| compound | symmetry | method | result |
|---|---|---|---|
| KWOF5 | I4mm, tetragonal | r2SCAN+rVV10 | cell volume V (Z = 2) 362.2 Å³; volume per atom 22.64 Å³ |
| Mg2Au3Ag4 | C2/m, monoclinic | r2SCAN+SOC | volume of the conventional unit cell 310.5 Å³; number of atoms in the cell 18 |
| Y2Pd4P3 | I-4m2, tetragonal | r2SCAN meta-GGA | unit-cell volume (Z = 2) 316.6 Å³ |
| Ti2CO | P4/mmm, tetragonal | DFT (PBEsol) | unit-cell volume 38.59 Å³; number of formula units Z 1 |